DFT results

formula, symmetry, functional, elastic constant C13 [GPa], elastic constant C33 [GPa], elastic constant C44 [GPa], Poisson's ratio νH in the Hill approximation, longitudinal wave speed cL in a polycrystal [km s⁻¹], polycrystalline transverse sound velocity [km s⁻¹]
CdZn4S3Se2, I-4m2, DFT-PBEsol, 58.88, 94.47, 36.67, 0.326, 4.691, 2.384